r2SCAN run on hexagonal Ti₂PdCuGa₂ (space group P6̄m2, hexagonal) finished: nearest-neighbour Cu–Ga distance = 2.47 Å, nearest-neighbour Pd–Ga distance = 2.47 Å, first-neighbor distance r(Ti–Ti) = 2.81 Å
r2SCAN run on orthorhombic Sr₃IrIn (space group Pmmn, orthorhombic) finished: nearest-neighbour Ir–In distance = 2.66 Å, nearest-neighbour Sr–Ir distance = 3.01 Å
r²SCAN+rVV10 run on trigonal HgSnSe (space group P3m1, trigonal) finished: nearest-neighbour Sn–Se distance = 2.83 Å, nearest-neighbour Hg–Sn distance = 3.08 Å
r²SCAN+rVV10 run on K5GaI6 (space group C2/m) finished: nearest-neighbour Ga–I distance = 3.37 Å, nearest-neighbour K–I distance = 3.46 Å
r²SCAN+rVV10 run on triclinic C₈H₅F₃N₂O (space group P1̄, triclinic) finished: nearest-neighbour H–N distance = 1.04 Å, nearest-neighbour C–H distance = 1.08 Å, nearest-neighbour C–N distance = 1.16 Å, nearest-neighbour C–O distance = 1.24 Å, nearest-neighbour C–F distance = 1.34 Å, first-neighbor distance r(C–C) = 1.38 Å
r²SCAN+U run on trigonal RbBaUBr₆ (space group P3̄1c, trigonal) finished: nearest-neighbour U–Br distance = 2.93 Å, nearest-neighbour Ba–Br distance = 3.23 Å, nearest-neighbour Rb–Br distance = 3.47 Å
r2SCAN run on orthorhombic Zr₂CuGe₄ (space group Cmcm, orthorhombic) finished: nearest-neighbour Cu–Ge distance = 2.45 Å, first-neighbor distance r(Ge–Ge) = 2.59 Å, nearest-neighbour Zr–Ge distance = 2.77 Å
r2SCAN run on orthorhombic Y₂PtGe₃ (space group Fmmm, orthorhombic) finished: nearest-neighbour Pt–Ge distance = 2.40 Å, nearest-neighbour Y–Pt distance = 3.16 Å, nearest-neighbour Y–Ge distance = 3.17 Å
r2SCAN run on Hf2IrSi2 (space group Immm) finished: first-neighbor distance r(Si–Si) = 2.36 Å, nearest-neighbour Ir–Si distance = 2.38 Å, nearest-neighbour Hf–Si distance = 2.79 Å
r2SCAN run on MnNi5As (space group P4/mmm) finished: nearest-neighbour Ni–As distance = 2.33 Å, nearest-neighbour Mn–Ni distance = 2.53 Å, first-neighbor distance r(Ni–Ni) = 2.53 Å
r²SCAN+rVV10 run on triclinic scandium(III) telluride (space group P1̄, triclinic) finished: nearest-neighbour Sc–Te distance = 2.88 Å
r²SCAN+rVV10 run on Tl2SnAs2O6 (space group P-3m1) finished: nearest-neighbour As–O distance = 1.77 Å, nearest-neighbour Sn–O distance = 2.08 Å, nearest-neighbour Tl–As distance = 3.04 Å